## Ir3 Nb1 (Pm-3m, no. 221), +2% [111] uniaxial strain
PBEsol+DMFT results
largest long-lived d-shell local moment in the paramagnetic state: 0.020 Bohr magnetons
maximum instantaneous local moment of a d shell: 1.691 Bohr magnetons
quasiparticle mass enhancement: 1.011

## Mo1 S4 Sn1 (Amm2, no. 38)
PBEsol+DMFT results
largest long-lived d-shell local moment in the paramagnetic state: 0.238 Bohr magnetons
maximum instantaneous local moment of a d shell: 1.777 Bohr magnetons
quasiparticle mass enhancement: 1.185